Computed values

compound & symmetry & functional & remark & result \\
\hline
amorphous Al31Ta26Hf23La20 oxide & - & r²SCAN+rVV10 & a learned potential made the glass & ρ 6.77 g/cc \\
non-crystalline Mg0.5Si0.5O1.5 & - & r²SCAN+rVV10 & a learned potential made the glass & ρ 2.738 g/cc; Young modulus 90.130 GPa; average coordination number of the cations 4.400; average bond length 1.846 Å; energy of formation from the elements -2.981 eV/atom \\
non-crystalline Nb0.32Ba0.09Te0.59O2.07 & - & r²SCAN+rVV10 & a learned potential made the glass & ρ 5.101 g/cc; Young modulus 48.775 GPa; average coordination number of the cations 4.907; average bond length 2.094 Å; energy of formation from the elements -1.889 eV/atom \\
PtCu6Al7 & P2/m & r2SCAN & - & mass density 6.888 g/cc; average distance from each atom to its closest neighbor 2.564 Å; cell parameter a 6.465 Å; lattice constant b 3.209 Å; c lattice constant 8.958 Å; conventional unit-cell parameter β 96.97 deg \\